{"formula": "monoclinic TaNb", "sg": "P2_1/m", "xc": "DFT-PBEsol", "volume of the unit cell [Å³]": 70.34, "number of atoms in the cell": 4}
{"formula": "monoclinic Zn2Ge2P3As", "sg": "C2", "xc": "DFT-HSE06", "unit-cell volume [Å³]": 331.0, "number of formula units Z": 2}
{"formula": "ramsdellite-type titanium dioxide", "xc": "MACE-MPA-0 (machine-learned potential)", "unit-cell volume (12 atoms) [Å³]": 142.9}
{"formula": "tetragonal ZrSc5Fe4Cu2", "sg": "I4/mmm", "xc": "DFT-r2SCAN", "cell volume V (Z = 2) [Å³]": 378.2}